Calculated properties

Q: What does r²SCAN+rVV10 give for monoclinic BaSrGaGeN (#11)?
A: The abs(CQ) for Sr is 37.5 MHz, the highest ν_NQR(Sr) is 6.13 MHz, the electric field gradient Vzz at Ga is 16.0 ×10²¹ V/m², the Ga-site field-gradient asymmetry parameter is 0.53, the abs(CQ) for Ga is 66.3 MHz and the highest ν_NQR(Ga) is 34.7 MHz.